Computed values

r2SCAN predicts that LiCaAs (space group Pnma, orthorhombic) has an elastic constant (C44) of 48.7 GPa, an elastic constant (C55) of 34.1 GPa and an elastic constant (C66) of 44.0 GPa.